Simulation summary

KInH (space group R-3m), (11-20) surface, 10.2 Å film by HSE06 (remark: doubtful: it includes the strain energy of another functional's geometry) -> specific surface energy 0.4 J/m2